Sn2Nb2O7 [C2/m]
functional: HSE06 hybrid DFT
magnetic moment per formula unit: 0.00 μB

CsBeCrTe$_3$ [Cmcm]
functional: r²SCAN+rVV10
net moment: 3.01 μB/formula unit

Pt2BrCl3 [P21]
functional: r²SCAN+rVV10
magnetic moment per formula unit: 0.00 μB

Lu$_2$IrIn [P4/mmm]
functional: r2SCAN meta-GGA
magnetic moment: 0.00 μB per formula unit

ZrNbVN$_3$ [P6$_3$22]
functional: DFT-LDA
net magnetic moment: 0.00 μB/formula unit

RuBr3F [P2/c]
functional: r²SCAN+rVV10
magnetic moment: 0.00 μB per formula unit

VNbO$_4$ [I$\bar{4}$m2]
functional: optB88-vdW
remark: another spin order may be lower
magnetic moment: 1.84 μB/formula unit

NaFeTiO$_4$ [Pnma]
functional: r2SCAN meta-GGA
net magnetic moment per formula unit: 0.00 μB

CrZrCN [R3m]
functional: DFT-LDA
remark: not the ground state
magnetic moment per formula unit: 2.16 μB

BaBi$_6$O [R$\bar{3}$m]
functional: r2SCAN meta-GGA
total magnetic moment: 0.00 μB/formula unit

L12 PtNi3 [Pm-3m]
functional: AM05
net moment: 2.26 μB/formula unit

La$_2$ScAl$_3$ [P6$_3$/mmc]
functional: r2SCAN meta-GGA
total spin moment per formula unit: 0.00 μB

Y$_3$ZrO$_6$ [R$\bar{3}$]
functional: r2SCAN meta-GGA
magnetic moment: 0.00 μB per formula unit

Tl$_2$GeBr$_4$Cl$_2$ [Imm2]
functional: r²SCAN+rVV10
total spin moment: 0.00 μB per formula unit

NiGaO$_3$ [R3c]
functional: r²SCAN+U
net moment per formula unit: 1.0 μB

Pd$_2$MgNiO$_4$ [C2/m]
functional: DFT (PBEsol)
magnetic moment: 0.00 μB per formula unit

LiCa$_2$SbO [P4/mmm]
functional: r²SCAN+rVV10
total spin moment: 0.00 μB per formula unit

MnCoTiSi2 [I-4m2]
functional: SOGGA
remark: another spin order may be lower
magnetic moment: 2.60 μB/formula unit

Ti$_3$Ni$_2$ [P$\bar{3}$m1]
functional: DFT (PBE)
remark: another spin order may be lower
net moment: 2.29 μB per formula unit

SrMg$_2$Zn$_3$ [Cmcm]
functional: r2SCAN meta-GGA
magnetic moment: 0.00 μB per formula unit

MgCo$_3$Ti$_4$O$_{12}$ [Im$\bar{3}$]
functional: r2SCAN meta-GGA
remark: another spin order may be lower
net magnetic moment: 9.0 μB per formula unit

Ca$_4$Co$_2$Al$_4$Si$_9$ [P$\bar{3}$m1]
functional: r2SCAN meta-GGA
magnetic moment: 0.00 μB per formula unit

K$_8$LiTe [P$\bar{3}$m1]
functional: r2SCAN meta-GGA
total spin moment per formula unit: 0.00 μB

MoP [Pnma]
functional: r2SCAN meta-GGA
net magnetic moment: 0.00 μB/formula unit

KCoGe$_3$O$_8$ [C2]
functional: r2SCAN meta-GGA
total spin moment: 0.00 μB per formula unit

MgIn2Se4 [R-3m]
functional: r2SCAN meta-GGA
magnetic moment: 0.00 μB per formula unit

K$_2$Ti$_7$V$_2$O$_{19}$ [C2/m]
functional: PBE+U
remark: another spin order may be lower
magnetic moment: 2.01 μB per formula unit

Al$_2$Ta$_3$Si$_2$S$_{12}$ [P$\bar{6}$2m]
functional: r2SCAN meta-GGA
remark: the magnetic order is undecided
net magnetic moment per formula unit: 2.08 μB

Y$_4$Ni$_2$Si$_3$Ge [Cm]
functional: DFT (PBEsol)
remark: doubtful: the run may have ended in a false, metastable or unconverged electronic or spin state
magnetic moment per formula unit: 0.16 μB

Sr2(S2O7)(SO4) [P1]
functional: r²SCAN+rVV10
total magnetic moment per formula unit: 0.00 μB

NbS$_2$Cl$_2$ [C2/m]
functional: r²SCAN+D3
total spin moment per formula unit: 0.00 μB

MnS [Fm$\bar{3}$m]
functional: r2SCAN meta-GGA
remark: not the ground state
magnetic moment: 4.84 μB per formula unit